DFT results

formula & symmetry & theory & remark & magnetic moment per formula unit [μB] \\
\hline
TmSeO3Cl & Pnma & TM & other calculations of this phase find no net moment & 2.00 \\
Zn2BeO3 & P4_2/mnm & r²SCAN & - & 0.00 \\
VZr2N3 & I4/mmm & PBEsol & not the ground state & 1.14 \\
LaCe2I6 & P-1 & r2SCAN+rVV10 & - & 3.00 \\